DFT results

[r²SCAN] Ag3Ba2GaIn4 [P-4m2]: reflectance (450 nm) = 49 %, reflectance (550 nm) = 59 %, reflectance (633 nm) = 67 %, reflectance (650 nm) = 67 %
[r²SCAN] AsLa2Pd4Sb3 [P-4m2]: reflectance (450 nm) = 46 %, reflectance (550 nm) = 47 %, reflectance (633 nm) = 47 %, reflectance (650 nm) = 46 %
[r²SCAN] BaGa2IrMg [P4/mmm]: reflectance (450 nm) = 45 %, reflectance (550 nm) = 43 %, reflectance (633 nm) = 41 %, reflectance (650 nm) = 41 %
[r²SCAN] IrRh2Sn3Y3 [P-62m]: reflectance (450 nm) = 47 %, reflectance (550 nm) = 47 %, reflectance (633 nm) = 45 %, reflectance (650 nm) = 44 %
[r²SCAN] Al7Mg3Pt4 [C2/m]: reflectance (450 nm) = 65 %, reflectance (550 nm) = 68 %, reflectance (633 nm) = 70 %, reflectance (650 nm) = 70 %
[r²SCAN] NiPtSi4Y2 [Amm2]: reflectance (450 nm) = 44 %, reflectance (550 nm) = 49 %, reflectance (633 nm) = 50 %, reflectance (650 nm) = 50 %
[r²SCAN] LaSc2Pd4Al [R-3m]: reflectance (450 nm) = 40 %, reflectance (550 nm) = 47 %, reflectance (633 nm) = 63 %, reflectance (650 nm) = 66 %
[r²SCAN] AlPt8Zn2 [C2/m]: reflectance (450 nm) = 60 %, reflectance (550 nm) = 64 %, reflectance (633 nm) = 65 %, reflectance (650 nm) = 65 %
[r²SCAN] Ba2Au3In [Fmmm]: reflectance (450 nm) = 48 %, reflectance (550 nm) = 55 %, reflectance (633 nm) = 55 %, reflectance (650 nm) = 55 %
[r²SCAN] CaHfZn2 [P4/mmm]: reflectance (450 nm) = 52 %, reflectance (550 nm) = 54 %, reflectance (633 nm) = 53 %, reflectance (650 nm) = 54 %
[r²SCAN] InTiSe2 [P-6m2]: reflectance (450 nm) = 26 %, reflectance (550 nm) = 46 %, reflectance (633 nm) = 44 %, reflectance (650 nm) = 42 %
[r²SCAN] B4TiZr [Immm]: reflectance (450 nm) = 48 %, reflectance (550 nm) = 54 %, reflectance (633 nm) = 55 %, reflectance (650 nm) = 55 %